{"formula": "Ho6HgSe4", "sg": "Cmcm", "xc": "r2SCAN+rVV10", "formation energy [eV per atom]": -1.6}
{"formula": "AgZrHfH₃", "sg": "P4/nmm", "xc": "r2SCAN", "formation energy [eV per atom]": -0.4}